Computed values

- amorphous Hf86Ti14 oxide: r2SCAN+rVV10 (remark: a learned potential made the glass) high-frequency dielectric constant 4.62, static dielectric constant 21.4
- non-crystalline 25Ta2O5·38.7BaO·21.2TiO2·15GeO2: r2SCAN+rVV10 (remark: a learned potential made the glass) high-frequency dielectric constant 3.77, static dielectric constant 16.7
- non-crystalline 60.2ZrO2·16.9Al2O3·19.3HfO2·3.6Nb2O5: r2SCAN+rVV10 (remark: a learned potential made the glass) high-frequency dielectric constant 4.32, static dielectric constant 20.0
- non-crystalline Al0.51Si0.49O0.928N0.545: r2SCAN+rVV10 (remark: a learned potential made the glass) high-frequency dielectric constant 3.15, static dielectric constant 7.84